Simulation summary

## PtAl7 in No. 69
DFT (PBEsol) results
electrical resistivity at 300 K: 13.3 micro-ohm cm

## TiTa3(PO4)6 in No. 1
r²SCAN+U results
Ti-projected spin moment magnitude from a calculation with spin-orbit coupling: 0.71 μ_B
total spin mag. moment incl. SO coupling: 1.00 μB per formula unit

## (101)-oriented thallium(I) tetrafluoroborate surface in No. 62, Tl termination above 2 F
r2SCAN meta-GGA results
E_surf: 0.15 J/m²

## copper zinc tin selenide in No. 121, negative charge carriers (e⁻)
HSE06 + SOC results
S (900 K, doping 1e+18 cm⁻³): -294 uV/K
S (900 K, doping 1e+19 cm⁻³): -213 uV/K
S (900 K, doping 1e+20 cm⁻³): -132 uV/K

## LiTl2SbSe4 in No. 82
r²SCAN+rVV10 results
ab-plane hole mass: 0.69 m₀
hole effective mass along the c axis: 1.1 m₀

## PtSnO4 in No. 62
HSE06 hybrid DFT results
computed electronic band gap: 3.14 eV

## TaRh2Ir8 in No. 12
r2SCAN meta-GGA results
V_zz(Ta): -2.92 ×10²¹ V/m²
abs(C_Q) for Ta: 224 MHz
frequency of the uppermost Ta NQR line: 48.0 MHz
V_zz(Rh): -0.84 ×10²¹ V/m²

## Pb5SnS5Te in No. 156
r²SCAN+rVV10 results
formation energy from the elements: -0.58 eV/atom